Computed values

BaLa2VO5 (No. 71) by r2SCAN+U => Ba 5p orbital occupancy per atom 5.9, band center ε_5p − E_VBM of occupied Ba states -14.24 eV, La 5d orbital occupancy per atom 1.3, band center ε_5d − E_VBM of occupied La states -4.79 eV, La 4f orbital occupancy per atom 0.2, band center ε_4f − E_VBM of occupied La states -3.86 eV
GeV2O6 (No. 2) by r2SCAN+U => Ge 4s orbital occupancy per atom 0.6, band center ε_4s − E_VBM of occupied Ge states -9.16 eV, Ge 4p orbital occupancy per atom 0.9, band center ε_4p − E_VBM of occupied Ge states -6.17 eV, V 3d orbital occupancy per atom 2.9, band center ε_3d − E_VBM of occupied V states -3.75 eV
LaAuZn (No. 187) by DFT (r2SCAN) => Zn 3d orbital occupancy per atom 9.9, Zn 3d-band center vs. E_F (occupied states) -7.46 eV
BaMo6Te8 (No. 148) by r2SCAN+rVV10 => Te 5p orbital occupancy per atom 4.4, Te 5p-band center vs. E_F (occupied states) -3.13 eV
La3Zn3In2 (No. 63) by DFT (r2SCAN) => In 5s orbital occupancy per atom 1.3, In 5s-band center vs. E_F (occupied states) -5.55 eV, In 5p orbital occupancy per atom 2.7, In 5p-band center vs. E_F (occupied states) -1.78 eV
C8H4F4O (No. 14) by r2SCAN+rVV10 => F 2p orbital occupancy per atom 5.2, band center ε_2p − E_VBM of occupied F states -5.60 eV
Cs2BaHgSb2 (Pmc21) by r2SCAN+rVV10 => Sb 5s orbital occupancy per atom 1.8, band center ε_5s − E_VBM of occupied Sb states -8.48 eV, Sb 5p orbital occupancy per atom 4.7, band center ε_5p − E_VBM of occupied Sb states -1.39 eV
BaSrYSbO6 (No. 216) by DFT (r2SCAN) => Sb 5p orbital occupancy per atom 1.1, band center ε_5p − E_VBM of occupied Sb states -4.08 eV, O 2p orbital occupancy per atom 5.1, band center ε_2p − E_VBM of occupied O states -1.75 eV
Pa3PuO8 (No. 221) by r2SCAN+U => Pa 6d orbital occupancy per atom 1.4, Pa 6d-band center vs. E_F (occupied states) -6.86 eV, Pa 5f orbital occupancy per atom 1.6, Pa 5f-band center vs. E_F (occupied states) -3.56 eV, Pu 6d orbital occupancy per atom 1.2, Pu 6d-band center vs. E_F (occupied states) -6.40 eV
Fe2AlSi (No. 221) by DFT (r2SCAN) => Fe 3d orbital occupancy per atom 7.2, Fe 3d-band center vs. E_F (occupied states) -1.58 eV, Al 3p orbital occupancy per atom 2.3, Al 3p-band center vs. E_F (occupied states) -4.37 eV, Si 3p orbital occupancy per atom 2.8, Si 3p-band center vs. E_F (occupied states) -4.92 eV
La3Rh4As4 (No. 71) by DFT (r2SCAN) => As 4s orbital occupancy per atom 1.5, As 4s-band center vs. E_F (occupied states) -11.70 eV, As 4p orbital occupancy per atom 3.5, As 4p-band center vs. E_F (occupied states) -3.95 eV
La12Y3Sc (No. 123) by DFT (r2SCAN) => Sc 3d orbital occupancy per atom 1.5, Sc 3d-band center vs. E_F (occupied states) -0.80 eV
KLaSiS4 (No. 11) by r2SCAN+rVV10 => K 3p orbital occupancy per atom 6.0, band center ε_3p − E_VBM of occupied K states -12.77 eV, La 5d orbital occupancy per atom 1.7, La 4f orbital occupancy per atom 0.2, band center ε_4f − E_VBM of occupied La states -1.27 eV, Si 3p orbital occupancy per atom 2.2
RbMnCl3·2H2O (No. 2) by r2SCAN+U => H 1s orbital occupancy per atom 0.4, band center ε_1s − E_VBM of occupied H states -7.86 eV, Cl 3p orbital occupancy per atom 5.7, band center ε_3p − E_VBM of occupied Cl states -1.94 eV
V3Mn4Al (No. 47) by DFT (r2SCAN) => V 3d orbital occupancy per atom 3.9, V 3d-band center vs. E_F (occupied states) -1.89 eV, Mn 3d orbital occupancy per atom 5.8, Mn 3d-band center vs. E_F (occupied states) -2.54 eV, Al 3p orbital occupancy per atom 2.7, Al 3p-band center vs. E_F (occupied states) -3.34 eV
Hf2FePt (No. 123) by DFT (r2SCAN) => Hf 5d orbital occupancy per atom 3.0, Hf 5d-band center vs. E_F (occupied states) -2.80 eV, Fe 3d orbital occupancy per atom 6.9, Fe 3d-band center vs. E_F (occupied states) -1.83 eV, Pt 5d orbital occupancy per atom 8.9, Pt 5d-band center vs. E_F (occupied states) -4.35 eV
MnIrCuGa (No. 216) by DFT (r2SCAN) => Mn 3d orbital occupancy per atom 5.6, Mn 3d-band center vs. E_F (occupied states) -3.37 eV, Ir 5d orbital occupancy per atom 8.2, Ir 5d-band center vs. E_F (occupied states) -3.04 eV, Cu 3d orbital occupancy per atom 9.7, Cu 3d-band center vs. E_F (occupied states) -3.12 eV
MnFe6Ga6 (No. 71) by DFT (r2SCAN) => Mn 3d orbital occupancy per atom 5.6, Mn 3d-band center vs. E_F (occupied states) -3.06 eV, Fe 3d orbital occupancy per atom 6.8, Fe 3d-band center vs. E_F (occupied states) -2.54 eV, Ga 4s orbital occupancy per atom 1.2, Ga 4s-band center vs. E_F (occupied states) -6.78 eV
ScIrPtZn (Pmmm) by DFT (r2SCAN) => Sc 3d orbital occupancy per atom 2.0, Sc 3d-band center vs. E_F (occupied states) -3.34 eV, Ir 5d orbital occupancy per atom 8.3, Ir 5d-band center vs. E_F (occupied states) -2.73 eV, Pt 5d orbital occupancy per atom 9.1, Pt 5d-band center vs. E_F (occupied states) -3.86 eV
Sc6Ni2N (No. 14) by DFT (r2SCAN) => Sc 3d orbital occupancy per atom 1.8, Sc 3d-band center vs. E_F (occupied states) -1.58 eV, Ni 3d orbital occupancy per atom 8.8, Ni 3d-band center vs. E_F (occupied states) -2.12 eV, N 2p orbital occupancy per atom 4.3, N 2p-band center vs. E_F (occupied states) -4.26 eV
Sc3Rh5 (No. 65) by DFT (r2SCAN) => Sc 3d orbital occupancy per atom 1.8, Sc 3d-band center vs. E_F (occupied states) -2.44 eV, Rh 4d orbital occupancy per atom 8.4, Rh 4d-band center vs. E_F (occupied states) -2.40 eV
YScPdAg (No. 99) by DFT (r2SCAN) => Ag 4d orbital occupancy per atom 9.7, Ag 4d-band center vs. E_F (occupied states) -5.39 eV
BaMgGe2 (Pnma) by DFT (r2SCAN) => Ba 5p orbital occupancy per atom 6.0, Ba 5p-band center vs. E_F (occupied states) -14.00 eV, Ge 4s orbital occupancy per atom 1.6, Ge 4s-band center vs. E_F (occupied states) -8.78 eV, Ge 4p orbital occupancy per atom 3.6, Ge 4p-band center vs. E_F (occupied states) -2.84 eV
CsNH2SO3 (cesium sulfamate) (No. 62) by DFT (r2SCAN) => Cs 5p orbital occupancy per atom 6.0, band center ε_5p − E_VBM of occupied Cs states -5.83 eV, N 2p orbital occupancy per atom 4.3, band center ε_2p − E_VBM of occupied N states -4.08 eV, H 1s orbital occupancy per atom 0.5, band center ε_1s − E_VBM of occupied H states -6.85 eV
MnPd6Au12 (R-3) by DFT (r2SCAN) => Mn 3d orbital occupancy per atom 5.4, Mn 3d-band center vs. E_F (occupied states) -3.18 eV, Pd 4d orbital occupancy per atom 9.4, Pd 4d-band center vs. E_F (occupied states) -2.34 eV, Au 5d orbital occupancy per atom 9.8, Au 5d-band center vs. E_F (occupied states) -3.98 eV
MoPd12In3 (No. 123) by DFT (r2SCAN) => In 5p orbital occupancy per atom 1.9, In 5p-band center vs. E_F (occupied states) -3.66 eV
Mg2NiRhGe2 (No. 72) by DFT (r2SCAN) => Ni 3d orbital occupancy per atom 8.9, Ni 3d-band center vs. E_F (occupied states) -2.21 eV, Rh 4d orbital occupancy per atom 8.5, Rh 4d-band center vs. E_F (occupied states) -3.21 eV, Ge 4s orbital occupancy per atom 1.6, Ge 4s-band center vs. E_F (occupied states) -9.22 eV
AcOCl (P4/nmm) by DFT (r2SCAN) => Ac 6d orbital occupancy per atom 1.1, band center ε_6d − E_VBM of occupied Ac states -1.76 eV, Ac 5f orbital occupancy per atom 0.4, band center ε_5f − E_VBM of occupied Ac states -1.22 eV, O 2p orbital occupancy per atom 4.7, band center ε_2p − E_VBM of occupied O states -0.85 eV
TiGa3 (No. 221) by DFT (r2SCAN) => Ti 3d orbital occupancy per atom 3.1, Ti 3d-band center vs. E_F (occupied states) -2.33 eV, Ga 4s orbital occupancy per atom 1.0, Ga 4s-band center vs. E_F (occupied states) -7.13 eV, Ga 4p orbital occupancy per atom 2.1, Ga 4p-band center vs. E_F (occupied states) -4.71 eV
YNi2Si (No. 194) by DFT (r2SCAN) => Y 4d orbital occupancy per atom 2.1, Y 4d-band center vs. E_F (occupied states) -2.64 eV, Ni 3d orbital occupancy per atom 8.9, Ni 3d-band center vs. E_F (occupied states) -2.21 eV, Si 3p orbital occupancy per atom 3.3, Si 3p-band center vs. E_F (occupied states) -3.72 eV
Pb2Cu2Cl7 (C2/m) by r2SCAN+U+rVV10 => Pb 6s orbital occupancy per atom 2.0, band center ε_6s − E_VBM of occupied Pb states -6.34 eV, Pb 6p orbital occupancy per atom 1.2, Cu 3d orbital occupancy per atom 9.6, band center ε_3d − E_VBM of occupied Cu states -2.11 eV, Cl 3p orbital occupancy per atom 5.5
double perovskite La2MgIrO6 by DFT (r2SCAN) => La 5d orbital occupancy per atom 1.2, band center ε_5d − E_VBM of occupied La states -4.25 eV, La 4f orbital occupancy per atom 0.2, band center ε_4f − E_VBM of occupied La states -3.16 eV, Ir 5d orbital occupancy per atom 6.7, band center ε_5d − E_VBM of occupied Ir states -3.58 eV